DFT results

- Au6Sn5 (C2/c), -0.75% biaxial strain in the (001) plane: r2SCAN meta-GGA density of electronic states g(E) within roughly 0.4 eV on either side of the Fermi level 0.355 states/eV per atom, strain energy per atom 0.269 meV/atom, average in-plane stress (σ$_{xx}$ + σ$_{yy}$)/2 (tensile > 0) 0.237 GPa